Simulation summary

hafnium silicate (HfSiO4), sodium hopping between interstitial positions, zircon-type, charge state +1 by RPA+ on HSE06's orbitals (remark: this method missed its lab check) → migration barrier (along [0 0 1]) 0.17 eV
MnCoB (Pnma) by r²SCAN + SOC → orbital moments (spins along b, Co) 0.050 μB, orbital moments (spins along a, Co) 0.050 μB